[DFT-HSE06] NaNdO2 (I4_1/amd, No. 141), (100) surface, NaNdO2 termination above NaNdO2, from the bulk band edges (remark: 4f levels left out): surface ionization energy = 5.17 eV
[DFT-r2SCAN] half-Heusler TiPtGe (F-43m), (110) surface, ending in TiPtGe over TiPtGe, from the bulk band edges: surface ionization energy = 4.63 eV
[r²SCAN+U] manganese gallate (MnGa2O4) (R-3, No. 148), (11-20) surface: surface ionization energy = 5.87 eV
[DFT-r2SCAN] ordered PbS0.5Te0.5 (R3m, No. 160), (11-20) surface, d_slab = 6.4 Å: surface ionization energy = 4.83 eV
[DFT-r2SCAN] ZnGeN2 (I-42d), (110) surface: surface ionization energy = 6.02 eV
[DFT-r2SCAN] MgCdSi2As4 (I-4, No. 82), (001) surface, a half-occupied layer of As termination above MgSi, from the bulk band edges: surface ionization energy = 5.54 eV
[r²SCAN+rVV10] C21H13CdNO4 (P-1, No. 2), (1-10) surface, O (out of O2H) termination above 2 H, CH, OH (out of O2H) and H, from the bulk band edges: surface ionization energy = 6.51 eV
[DFT-HSE06] FeSi-type RuGe, (110) surface, Ge termination above RuGe, from the bulk band edges: surface ionization energy = 5.01 eV
[r²SCAN+rVV10] BiCuS2 (Pnma), (102) surface, ending in S over 2 Cu, from the bulk band edges: surface ionization energy = 4.98 eV
[r²SCAN+rVV10] InSb2S4F (C2/m, No. 12), (001) surface, SbS termination above S, from the bulk band edges: surface ionization energy = 5.35 eV
[DFT-HSE06] CaP4 (P2_1/c, No. 14), (001) surface, P termination above P and P, from the bulk band edges: surface ionization energy = 5.45 eV
[r²SCAN+U] BaMnFeF7 (P21/c), (010) surface, ending in F over F, from the bulk band edges: surface ionization energy = 6.26 eV
[DFT-HSE06] Cu2CdGeSeS3 (Cm, No. 8), (010) surface, a half-occupied layer of CuS termination above CdGeSeS, from the bulk band edges: surface ionization energy = 6.23 eV
[HSE03] Cs2CaCl2I2 (I4/mmm, No. 139), (100) surface, d_slab = 5.4 Å: surface ionization energy = 6.21 eV
[WC] BaMgO2 (Pnma), (001) surface, 12.0 Å film: surface ionization energy = 4.51 eV
[DFT-HSE06] zircon erbium orthovanadate, (100) surface, O termination above ErVO2, from the bulk band edges (remark: 4f levels left out): surface ionization energy = 8.77 eV